Calculated properties

[r²SCAN] Pa3CrBa4O12 [Im-3m]: nearest neighbours (Cr–O) = 2.09 Å, nearest neighbours (Pa–O) = 2.17 Å, nearest neighbours (Ba–O) = 3.07 Å
[r²SCAN] MgBa2Te3O12 [R-3m]: nearest neighbours (Te–O) = 1.85 Å, nearest neighbours (Mg–O) = 2.04 Å, nearest neighbours (Ba–O) = 2.79 Å
[r²SCAN] InCu3BaS4 [Ama2]: nearest neighbours (Cu–S) = 2.27 Å, nearest neighbours (In–S) = 2.44 Å, nearest neighbours (Ba–S) = 3.22 Å
[r²SCAN] AgCu7 [C2/m]: nearest neighbours (Cu–Cu) = 2.49 Å, nearest neighbours (Ag–Ag) = 2.62 Å
[r²SCAN] Y3As2P [P-3m1]: nearest neighbours (Y–P) = 2.86 Å, nearest neighbours (Y–As) = 2.90 Å
[r²SCAN] In5Ca [Cmmm]: nearest neighbours (In–In) = 3.19 Å, nearest neighbours (Ca–In) = 3.34 Å
[r²SCAN] Y5Pd2In4 [Pbam]: nearest neighbours (Y–Pd) = 2.85 Å, nearest neighbours (Pd–In) = 2.93 Å, nearest neighbours (Y–In) = 3.22 Å
[r²SCAN] Cu2C5NH4SCl [Pc]: nearest neighbours (H–C) = 1.08 Å, nearest neighbours (N–C) = 1.34 Å, nearest neighbours (C–C) = 1.38 Å, nearest neighbours (C–S) = 1.77 Å, nearest neighbours (N–Cu) = 1.98 Å, nearest neighbours (Cu–S) = 2.18 Å
[r2SCAN+U] CrPO4 [P-1]: nearest neighbours (P–O) = 1.49 Å, nearest neighbours (Cr–O) = 1.89 Å
[r2SCAN+rVV10] InMg2AgSe4 [Cm]: nearest neighbours (Mg–Se) = 2.52 Å, nearest neighbours (In–Se) = 2.54 Å, nearest neighbours (Ag–Se) = 2.58 Å
[r²SCAN] Zn8MgY3 [R3m]: nearest neighbours (Zn–Zn) = 2.66 Å, nearest neighbours (Y–Zn) = 3.09 Å, nearest neighbours (Mg–Zn) = 3.10 Å
[r²SCAN] MoV2Ti4 [R-3m]: nearest neighbours (V–V) = 2.67 Å, nearest neighbours (Ti–Mo) = 2.68 Å, nearest neighbours (Ti–V) = 2.68 Å